Computed values

ZrGeO₄ [I-4m2] by rigid-ion Morse (force field) (remark: doubtful: it relaxed to a cell whose proportions differ from the given one's by over 8%) → volume of the unit cell 147.9 Å³, number of formula units Z 2, volume per atom 12.32 Å³
Rb₂AuBi [Cmcm] by r²SCAN+rVV10 → volume of the unit cell 610.6 Å³, number of atoms in the cell 16
Sr₂Rh₂Fe [Immm] by DFT (PBEsol) (remark: not the ground state) → volume of the unit cell 214.4 Å³, number of atoms in the cell 10
LiLaO(O₂) [P2₁/c] by r2SCAN meta-GGA → volume of the unit cell 262.4 Å³, number of formula units Z 4
marcasite CrSb₂ by r2SCAN meta-GGA → volume of the unit cell 140.6 Å³, number of formula units Z 2
CoNiB [Fmmm] by HSE06 hybrid DFT → volume of the unit cell 211.6 Å³, number of formula units Z 8
Cu2SiTe3 [Cmc21] by SevenNet-0 (machine-learned potential) → volume of the unit cell (24 atoms) 639.1 Å³
Ag₂ZnHgAs₂S₆ [P1] by r2SCAN meta-GGA → volume of the unit cell (12 atoms) 262.7 Å³